DFT results

Lu3In3Te2Se4 (space group P1) was studied in PET-OMAD-S (machine-learned potential), where its volume of the conventional unit cell equals 337.4 Å³, its number of formula units Z equals 1 and its volume per atom equals 28.12 Å³.